Computed values

Pd<sub>4</sub>AuSn (C2/m) by HSE06 => unit cell volume 193.0 Å³, number of formula units Z 2
Ca<sub>3</sub>Y<sub>2</sub>TaN<sub>6</sub> (C2/m) by r²SCAN => unit cell volume 333.4 Å³, number of atoms in the cell 24, volume per atom 13.89 Å³
CsN3 (P4/mmm) by GGA-PBEsol => conventional cell volume (Z = 1) 88.11 Å³, volume per atom 22.03 Å³
rock-salt NbC by GGA-PBEsol => unit cell volume (Z = 4) 87.92 Å³